ZrNiIn₂ in Cmcm was studied in r2SCAN meta-GGA, where its EFG V_zz (Zr) equals -3.49 ×10²¹ V/m², its η_Q(Zr) equals 0.90, its magnitude of the Zr quadrupole coupling constant equals 14.8 MHz, its highest Zr NQR frequency equals 3.99 MHz, its EFG V_zz (Ni) equals -2.61 ×10²¹ V/m² and its η_Q(Ni) equals 0.97.
Na₂PdSeS in Cmc2₁ was studied in r2SCAN meta-GGA, where its m_h* along a equals 1.6 m0, its effective mass of holes in the c direction equals 1.7 m0 and its m_h* (∥ b) equals 3.2 m0.
NbCuSiSb in P2 was studied in r²SCAN+rVV10, where its mass density equals 6.85 g/cm3, its formation energy ΔE_cp relative to the most competing phases equals 83 meV atom⁻¹, its E_coh per atom equals 4.95 eV atom⁻¹ and its Fermi-level density of states equals 0.27 per eV per atom.
Within r²SCAN + SOC, electrons in the conduction band of YAgSeS in P2₁ is found to have a Seebeck coefficient S at room temperature and doping concentration 1e+18 cm⁻³ of -393 μV K⁻¹, a Seebeck coefficient S at room temperature and doping concentration 1e+19 cm⁻³ of -204 μV K⁻¹, a Seebeck coefficient S at room temperature and doping concentration 1e+20 cm⁻³ of -72 μV K⁻¹ and a Seebeck coefficient S at room temperature and doping concentration 1e+21 cm⁻³ of -52 μV K⁻¹.
The Seᵢ defect in Sr₆SeS₅ in C2/m (at the chemical potential limit most favorable to the defect) was studied in r²SCAN+rVV10 with HSE06 band edges (remark: further charges may be stable), where its formation energy in the +2 charge state with the Fermi level at the valence band maximum equals 1.18 eV.
Mg₆In₂Sn in P4₂/mnm was studied in r2SCAN meta-GGA, where its bare conduction-electron plasma energy E_p equals 6.24 eV, its smallest principal value of unscreened ħω_p equals 6.13 eV, its energy of the lowest-lying plasmon equals 11.77 eV, its plasmonic FOM (−Re ε/Im ε) at 633 nm equals 1.7, its solar energy absorption of an opaque layer equals 15 % and its T_vis of a 10 nm film equals 16 %.
Zn₃GeTe₂F₆ in C2 was studied in r2SCAN meta-GGA, where its C46 equals -0.1 GPa.
Within r2SCAN meta-GGA, Nb₂Ru₃In in P4/mmm is found to have a magnitude of the In quadrupole coupling constant of 85.6 MHz and a highest In NQR frequency of 14.3 MHz.
Within r2SCAN meta-GGA, Y₂PtSn in P2₁/m is found to have a G-modulus of 39 GPa and an elastic modulus of 102 GPa.
Holes in LiCaMgSiN3 in C2/m was studied in r²SCAN + SOC, where its Seebeck coefficient S at room temperature and doping concentration 1e+18 cm⁻³ equals 554 μV K⁻¹, its Seebeck coefficient S at room temperature and doping concentration 1e+19 cm⁻³ equals 357 μV K⁻¹, its Seebeck coefficient S at room temperature and doping concentration 1e+20 cm⁻³ equals 172 μV K⁻¹ and its Seebeck coefficient S at room temperature and doping concentration 1e+21 cm⁻³ equals 56 μV K⁻¹.
Mo₂AlC MAX phase in P6₃/mmc was studied in r2SCAN meta-GGA, where its wavelength of the reflectance dip equals 490 nm and its reflectivity at the bottom of the spectral dip equals 32 %.
CaLaRh₄ in F-43m was studied in r2SCAN meta-GGA, where its G-modulus equals 48.5 GPa, its elastic modulus equals 131 GPa, its Poisson's ratio σ equals 0.35, its mass density equals 8.96 g/cm3, its bulk modulus −V(∂P/∂V) equals 141 GPa and its universal anisotropy equals 0.24.
Within r2SCAN meta-GGA, Be on Ga's site next to Mg on Ga's site in wurtzite GaN in P63mc is found to have a metastable (0/−1) thermodynamic transition level above the valence band edge of 0.08 eV.
RbF in I4₁/amd was studied in r²SCAN+rVV10, where its total magnetic moment per atom equals 0.00 μB per atom.
Sr₂Ca₇ in P-62m was studied in r2SCAN meta-GGA, where its ρ × λ (worst axis) equals 26.0 ×10⁻¹⁶ Ω m² and its degree of spin polarization of the current equals 4 %.
A (100) thin film of HgTlCl (around 9 Å in thickness, indices relative to the ordered structure's axes, outermost Cl exchanged for F) was studied in SCAN+rVV10, where its valence band maximum below the vacuum level equals 5.09 eV.